Simulation summary

Pd2Au3CuSn6 [P-3m1, trigonal] | r2SCAN | unit-cell volume (Z = 1) 253.1 Å³
Ga3BP4 [Amm2, orthorhombic] | SCAN+rVV10 | unit-cell volume 284.5 Å³ | number of atoms in the cell 16
Ca8Pt7SiF48 [R-3] | r2SCAN0 | unit-cell volume (hexagonal axes, Z = 3) 2811 Å³
InBNSb [R3m, rhombohedral] | LDA | unit-cell volume (hexagonal axes, 12 atoms) 202.5 Å³
WC-type ZrSe [P-6m2] | PET-OMat-S (machine-learned potential) | unit-cell volume 40.45 Å³ | number of atoms in the cell 2
BeGeN2 [Pna21] | HSE06 | unit-cell volume 146.0 Å³ | number of atoms in the cell 16
BaPd2S4 [P2_1/m, monoclinic] | r2SCAN+rVV10 | unit-cell volume (14 atoms) 307.9 Å³ | volume per atom 21.99 Å³
Ce3Co8P6 [Amm2] | r2SCAN | unit-cell volume (34 atoms) 473.3 Å³
LaYBi2 [R-3m] | PBEsol | unit-cell volume (hexagonal axes) 392.8 Å³ | number of formula units Z 3
SrCuSi [P63/mmc] | LDA | unit-cell volume (6 atoms) 128.1 Å³
LiTi2S4 [C2/m, monoclinic] | r2SCAN+rVV10 | unit-cell volume (Z = 2) 246.8 Å³
CaZr2Co2 [I4/mmm, tetragonal] | r2SCAN+rVV10 | unit-cell volume (Z = 2) 195.8 Å³ | volume per atom 19.58 Å³